Calculated properties

Q: What does r²SCAN+rVV10 give for Na2(NH3)3BC3N3 in #36?
A: The energy above hull is 179 meV/atom, the cohesive energy is 4.19 eV/atom and the density is 1.33 g/cm³.